Computed values

When cubic Nd4MgRu [#216] is calculated with r2SCAN, the K_0 is 50 GPa. We ran PBEsol on rhombohedral CrAlF6 [#148] and found that its K_0 is 38 GPa. We ran PBEsol on triclinic ScMg3W6Si8 [#1] and found that its K_0 is 177 GPa. When orthorhombic Ta4Au [#69] is calculated with r2SCAN, the K_0 is 199 GPa. We ran r2SCAN+rVV10 on AgAlSiTe4 [I-4] and found that its K_0 is 33 GPa. We ran PBE on filled skutterudite LaFe4Sb12 and found that its K_0 is 87 GPa. Experiment gives it a bulk modulus of 89 GPa (skutterudite, 298 K, 99% dense). When triclinic Zn16TcSi15O48 [#1] is calculated with r2SCAN, the K_0 is 82 GPa. We ran PET-OMat-S (machine-learned potential) on orthorhombic Ce2Cu2Cd [#71] and found that its K_0 is 60 GPa. We ran r2SCAN on monoclinic Ca2CdAs2 [#8] and found that its K_0 is 50 GPa. We ran r2SCAN+rVV10 on monoclinic SnI2 (stannous iodide) [#12] and found that its K_0 is 19 GPa. When monoclinic K3NpO4(OH)2·2H2O [#14] is calculated with r2SCAN, the K_0 is 34 GPa. When monoclinic Hf10C9 [#15] is calculated with r2SCAN, the K_0 is 223 GPa.